First-principles data

Compound, Space group, Method, HSE06 absorption coefficient at 193 nm [per μm]
monoclinic CsSi8H, "P2_1/m, No. 11", HSE06 with independent particles, 172.10